Simulation summary

Crystal & Symmetry & System & Functional & Remark & Result \\
\hline
orthorhombic Sr2Pd5Pt5 & Pmmm, No. 47 & - & r2SCAN meta-GGA & - & DOS at the Fermi level (SOC included) 0.65 per eV per atom \\
monoclinic SrFe2F6 & C2/m, No. 12 & - & r²SCAN+U & - & m_e* at 17° from the (100) plane normal 0.53 m₀; electron effective mass m_e* along the b direction 0.54 m₀; effective mass m_n* for electrons 17° away from the c axis 0.57 m₀ \\
rhombohedral Rb2Pt3NpO12 & R-3m, No. 166 & - & r2SCAN meta-GGA & - & mean-field transition temperature T_MF 180 K; Θ_CW 178 K \\
9R perovskite BaSiO3 & - & native silicon interstitial (Si(i)) & r²SCAN with HSE06 band edges & further charges may be stable & 300 K emission peak width (FWHM) for capture of a CBM electron by the +4 charge state 1.00 eV \\
tetragonal BaMnSbF & P4/nmm, No. 129 & T = 300 K & r²SCAN+rVV10 & - & cubic anharmonicity of the forces at classical thermal amplitudes as a percentage of the harmonic term 22; 4ph percentage of the scattering rate of heat-carrying modes 7; wave-like tunneling share of κ_L in percent 1 \\
trigonal ordered Rb0.5K0.5PbSb & P3m1, No. 156 & - & r²SCAN shifted to the HSE06 gap with spin–orbit coupling & - & RI (long-wavelength limit) 3.79; electronic dielectric constant 14.4; refractive index at 589 nm 3.68; long-wavelength Δn 0.932; double refraction for 589 nm light 1.145; lowest photon energy with direct absorption coefficient α_dir ≥ 1 μm⁻¹ 0.36 eV \\
Sn2HfSiO6 & R3 & -2% biaxial strain in the (0001) plane & r²SCAN+rVV10 & - & minimum optical phonon frequency ω_min at the Γ point (imaginary modes negative) 120.5 cm^-1 \\
ordered Hf0.5Zr0.5O2 & P21, No. 4 & free holes & HSE06 with spin–orbit coupling & - & S (900 K, doping 1e+18 cm⁻³) 826 μV/K; S (900 K, doping 1e+19 cm⁻³) 628 μV/K; S (900 K, doping 1e+20 cm⁻³) 431 μV/K; S (900 K, doping 1e+21 cm⁻³) 242 μV/K \\
orthorhombic CsAgBr2(151) & Cmcm, No. 63 & - & r2SCAN meta-GGA & - & specific surface energy 0.16 J m-2 \\
tetragonal SrSiN2 & I-42d, No. 122 & - & r2SCAN meta-GGA & - & CBM effective mass 1.30 m₀ \\
HfAu4Zn & F-43m & on the lattice of HfCu4Zn & DFT (PBEsol) & - & Hill-averaged Poisson ratio 0.390; longitudinal sound velocity v_l (polycrystalline) 6.232 km s⁻¹; S-wave velocity of the polycrystalline material 2.647 km s⁻¹; elastic Debye temperature θ_D 376.8 K \\
triclinic CuMn5(PO4)6 & P1, No. 1 & - & HSE06 hybrid DFT & - & maximum magnitude of the atomic-sphere moment μ(Mn) 4.26 Bohr magnetons; maximum magnitude of the atomic-sphere moment μ(Cu) 1.17 Bohr magnetons \\
rhombohedral La3Mg2Zn7 & R-3m, No. 166 & - & r2SCAN meta-GGA & - & electronic DOS at the Fermi energy 0.68 per eV per atom \\
monoclinic Na2CO3·10H2O & Cc, No. 9 & - & r²SCAN+rVV10 & - & conduction-band effective mass at 8° from the a axis 0.55 m₀; conduction-band effective mass at 8° from the normal to the (001) plane 0.56 m₀; electron effective mass m_e* along the b direction 0.60 m₀ \\
delta-Mn2GeO4 & - & - & r²SCAN+U & - & elastic stiffness C11 339 GPa; elastic stiffness C12 160 GPa; elastic stiffness C13 86.4 GPa; elastic stiffness C22 245 GPa; elastic stiffness C23 121 GPa; elastic stiffness C33 333 GPa \\
cubic TiNbVW & F-43m, No. 216 & (001) plane strained biaxially by -1.5% & DFT (PBEsol) & - & minimum optical phonon frequency ω_min at the Γ point (imaginary modes negative) 160.2 cm^-1 \\
orthorhombic GaGe2Si2As(112) & P212121, No. 19 & - & r2SCAN meta-GGA & may be polar & specific surface energy 1.01 J m-2 \\
triclinic Lu3TaO7 & P-1, No. 2 & CB electrons & r²SCAN with spin–orbit coupling & - & S (900 K, doping 1e+18 cm⁻³) -760 μV/K; S (900 K, doping 1e+19 cm⁻³) -561 μV/K; S (900 K, doping 1e+20 cm⁻³) -363 μV/K; S (900 K, doping 1e+21 cm⁻³) -169 μV/K \\
hexagonal La3Pd13B2 & P6/mmm, No. 191 & - & r2SCAN meta-GGA & - & electric field gradient V_zz at B -0.59 ×10²¹ V/m²; boron electric field gradient (EFG) asymmetry parameter 0.00; magnitude of e²qQ/h at the B site 0.578 MHz; frequency of the uppermost B NQR line 0.289 MHz \\
ferroelectric orthorhombic HfO2 & - & carbon on the hafnium site (C(Hf)) & HSE06 hybrid DFT & further charges may be stable & (0/+2) thermodynamic transition level above the valence band edge 0.90 eV; (0/+2) thermodynamic transition level below the conduction band edge 5.18 eV; (−2/0) thermodynamic transition level above the valence band edge 4.24 eV; (−2/0) thermodynamic transition level below the conduction band edge 1.84 eV \\
Ra2CoF6 & I4/mmm & - & r²SCAN+U & - & effective hole mass parallel to the ab plane 25 m₀ \\
Bi2MnCl8 & C2/m & - & r²SCAN+U+rVV10 & - & mean Bader atomic volume of bismuth 19.4 Å3; mean Bader atomic volume of manganese 11.5 Å3; mean Bader atomic volume of chlorine 28.1 Å3 \\
Pt3NiCuAl7 & Amm2 & neutral Ni-on-Pt antisite (next to 7 Al and 1 Ni), 24-atom cell, from the pure elements & HSE06 hybrid DFT & doubtful: it includes the strain energy of another functional's geometry & defect formation enthalpy ΔH_f 1.58 eV \\
tetragonal MgInGaSe4 & I-4, No. 82 & T = 300 K & r²SCAN+rVV10 & - & cubic anharmonicity of the forces at classical thermal amplitudes as a percentage of the harmonic term 19; 4ph percentage of the scattering rate of heat-carrying modes 8; wave-like tunneling share of κ_L in percent 1 \\